When monoclinic AgSeCl5 (C2/c) is calculated with r2SCAN+rVV10, the calculated band gap is 1.8 eV.

When orthorhombic Al2IrO5 (Pnna) is calculated with r²SCAN (remark: without spin-orbit coupling), the calculated band gap is 0.3 eV.

When trigonal IrPCl2 (P3m1) is calculated with HSE06, the calculated band gap is 3.5 eV.

We ran rVV10 on Zr3SiS8 (P-3m1) and found that its calculated band gap is 0.0 eV.